DFT results

DFT-r2SCAN gives Hf3Zr3GeSb2 (P-62m) a mean imaginary part of the interband dielectric function from 800 to 2500 nm of 34.
DFT-r2SCAN predicts that Ca<sub>2</sub>IrMgO<sub>6</sub> (C2/m) has a Curie-Weiss temperature θ<sub>CW</sub> of -323 K.
r2SCAN+rVV10 gives Br<sub>7</sub>CsK<sub>2</sub>Pb<sub>2</sub> (Imm2) a formation energy per atom of -1.49 eV per atom.
r2SCAN + SOC gives free carriers (electrons) in O<sub>9</sub>P<sub>3</sub>Sc (Cc) (remark: The electrons are so heavy that they may hop rather than move in bands, which the calculation assumes) a S (300 K, doping 1e+18 cm⁻³) of -702 μV/K, a S (300 K, doping 1e+19 cm⁻³) of -504 μV/K, a S (300 K, doping 1e+20 cm⁻³) of -307 μV/K and a S (300 K, doping 1e+21 cm⁻³) of -122 μV/K.